Compound  Space group  Theory  Result
BaInKSb2  Ima2  HSE06 hybrid DFT  cell volume 780.0 Å³; number of formula units Z 4; volume per atom 39.00 Å³
Al2C3InN3Si3  P31m  HSE06 hybrid DFT  unit-cell volume 131.9 Å³; number of atoms in the cell 12
B4Nb3Re2Ti  Amm2  DFT-LDA  unit cell volume (Z = 2) 227.8 Å³; volume per atom 11.39 Å³
SrPtSb  P-6m2  r2SCAN+rVV10  conventional cell volume 79.62 Å³; number of formula units Z 1